Calculated properties

1. SrYAgTe2Se [Cmcm]: r2SCAN+rVV10 heat capacity at constant volume (50 K) 75.6 J/(mol K), heat capacity at constant volume (100 K) 121.8 J/(mol K), heat capacity at constant volume (200 K) 141.6 J/(mol K), heat capacity at constant volume (298 K) 145.8 J/(mol K), heat capacity at constant volume (600 K) 148.8 J/(mol K), heat capacity at constant volume (1000 K) 149.4 J/(mol K)
2. Cr3Si-type Nb3Rh: DFT (r2SCAN) average linear thermal expansion coefficient at 300 K 5.633 ppm/°C, thermodynamic Grüneisen parameter γ_th at 300 K 1.540, C_P(T = 300 K) 97.28 J/(mol K), entropy at 298.15 K 132.32 J/(mol K)
3. YPd4Ag [F-43m]: DFT (r2SCAN) ΔE_hull 56 meV per atom, atomization energy per atom 4.46 eV/atom, density of states at the Fermi level 0.76 per eV per atom, Sommerfeld constant without mass enhancement 10.74 mJ/(mol K²), density 9.86 g/cc
4. VWNi6 [Pmm2]: DFT (r2SCAN) ΔE_hull 1 meV per atom, atomization energy per atom 5.21 eV/atom, density of states at the Fermi level 0.66 per eV per atom, Sommerfeld constant without mass enhancement 12.40 mJ/(mol K²), density 10.84 g/cc, spin-orbit-corrected formation energy per atom -0.142 eV/atom